At the DFT (r2SCAN) level, RhV2Nb3 (Cmmm, orthorhombic) shows a Drude plasma frequency of 4.01 eV, an rms band velocity at the Fermi level of 3.93 ×10⁵ m/s, a ρ_0 × λ of 13.0 ×10⁻¹⁶ Ω m², an ω_p,min of 3.35 eV, a maximum plasma frequency of 4.64 eV and a product of resistivity and electron mean free path along the most favourable axis of 10.1 ×10⁻¹⁶ Ω m².
At the r²SCAN+U level, MnRbCs2O4 (Imm2, orthorhombic) shows an effective density of states in the valence band at 300 K of 6.3e+20 cm^-3, an E(VB) − E(VB−1) in the spin channel of the valence-band maximum of 0.01 eV and an energy offset to the valence-band maximum of the other spin channel of 1.21 eV.
According to r²SCAN+rVV10, Sr2Pd2Bi3 (Cmcm) has an ε″ (interband, 0.5 eV) of 41, an ε″ (interband, 0.75 eV) of 42, an ε″ (interband, 1 eV) of 30, an ε″ (interband, 1.25 eV) of 30, an ε″ (interband, 1.5 eV) of 27 and an ε″ (interband, 2 eV) of 13.
At the r²SCAN+rVV10 level, amorphous ZnO-doped SnO2 (21 mol% ZnO) (remark: a learned potential made the glass) shows an electronic contribution to the dielectric constant of 4.26 and an ε_static of 15.1.